Simulation summary

Within r2SCAN+rVV10, amorphous As46Se54 (remark: a learned potential made the glass) is found to have a S_vib at room temperature of 5.00 k_B per atom and a zero-point energy per atom of 26.4 meV/atom.
amorphous 30.2SiO2·11.7Al2O3·58.1TeO2 was studied in r2SCAN+rVV10 (remark: a learned potential made the glass), where its S_vib at room temperature equals 2.36 k_B per atom and its zero-point energy per atom equals 79.1 meV/atom.
Within r2SCAN+rVV10, amorphous 83.7SiO2·16.3B2O3 (remark: a learned potential made the glass; the cells have voids) is found to have a S_vib at room temperature of 1.66 k_B per atom and a zero-point energy per atom of 112 meV/atom.
Within r2SCAN+rVV10, amorphous 21.2Ta2O5·8.5TiO2·70.3TeO2 (remark: a learned potential made the glass) is found to have a S_vib at room temperature of 2.67 k_B per atom and a zero-point energy per atom of 66.4 meV/atom.
amorphous As29Ge19Si11Se41 was studied in r2SCAN+rVV10 (remark: a learned potential made the glass), where its S_vib at room temperature equals 4.43 k_B per atom and its zero-point energy per atom equals 32.2 meV/atom.
Within r2SCAN+rVV10, amorphous Nb87Si13 oxide (remark: a learned potential made the glass; the cells have voids) is found to have a S_vib at room temperature of 2.29 k_B per atom and a zero-point energy per atom of 75.4 meV/atom.
Within r2SCAN+rVV10, amorphous Si17C64N5H14 (mass density 2.744 g cm⁻³) (remark: a learned potential made the glass; the glass is under strong stress) is found to have a S_vib at room temperature of 0.779 k_B per atom and a zero-point energy per atom of 166 meV/atom.
Fe68Cr9B23 glass was studied in DFT (r2SCAN) (remark: a learned potential made the glass), where its S_vib at room temperature equals 2.95 k_B per atom and its zero-point energy per atom equals 50.5 meV/atom.
amorphous SiO1.24N0.507 was studied in r2SCAN+rVV10 (remark: a learned potential made the glass; the cells have voids), where its S_vib at room temperature equals 1.52 k_B per atom and its zero-point energy per atom equals 107 meV/atom.
amorphous As20Sb27Te53 was studied in r2SCAN+rVV10 (remark: a learned potential made the glass), where its S_vib at room temperature equals 5.83 k_B per atom and its zero-point energy per atom equals 18.8 meV/atom.
Within r2SCAN+rVV10, amorphous In35Mg29Sn23Hf13 oxide (remark: a learned potential made the glass) is found to have a S_vib at room temperature of 2.41 k_B per atom and a zero-point energy per atom of 65.9 meV/atom.
amorphous W51Ti49 was studied in DFT (r2SCAN) (remark: a learned potential made the glass; some cells are partly ordered), where its S_vib at room temperature equals 4.17 k_B per atom and its zero-point energy per atom equals 30.6 meV/atom.